Within PET-OMAD-S (machine-learned potential), rhombohedral Mg2Pb3 (R-3m) (under +2.4% shear between [0001] and [11-20]) (remark: without LO-TO splitting) is found to have a highest optical phonon frequency at Γ of 195 cm-1.